{"formula": "In2ZnLaAg", "sg": "I4mm, tetragonal", "xc": "SevenNet-0 (machine-learned potential)", "lowest zone-center optical phonon frequency (negative if imaginary) [1/cm]": 40.79}
{"formula": "monoclinic HfO2", "sg": "P21/c", "case": "In on Hf's site next to In on Hf's site", "xc": "DFT-HSE06", "remark": "shallow levels aren't counted", "highest thermodynamically stable charge state [e]": 0, "q_min (most negative stable charge) [e]": -2}
{"formula": "C20H18N4O12S2", "sg": "P-1, triclinic", "xc": "r2SCAN+rVV10 shifted to the HSE06 gap", "refractive index n (λ → ∞)": 1.79, "high-frequency dielectric constant ε_∞": 3.19, "n(589 nm)": 1.84, "long-wavelength refractive-index anisotropy": 0.249, "birefringence at 589 nm": 0.287, "ν_d": 17}
{"formula": "InYK2Cl6", "sg": "R3, rhombohedral", "xc": "r2SCAN+rVV10", "electron DOS mass m_de [m_e]": 5.5, "300 K effective density of conduction-band states N_C [cm^-3]": 3.2e+20, "gap to the next-higher conduction band [eV]": 0.15, "m_h* [m_e]": 2.0, "hole density-of-states effective mass [m_e]": 2.1, "300 K effective density of valence-band states N_V [cm^-3]": 7.5e+19}